Computed values

TaW2 (Fd-3m, no. 227) was studied in GGA-PBEsol, where its Poisson's ratio (Voigt–Reuss–Hill average) equals 0.351, its polycrystalline P-wave velocity equals 4.699 km/s, its v_t (polycrystal) equals 2.251 km/s and its elastic-constant Debye temperature T_D equals 292.9 K.

Within LDA, Lu3Zr (Pm-3m, no. 221) is found to have a Poisson's ratio (Voigt–Reuss–Hill average) of 0.268, a polycrystalline P-wave velocity of 3.281 km/s, a v_t (polycrystal) of 1.848 km/s and an elastic-constant Debye temperature T_D of 211.1 K.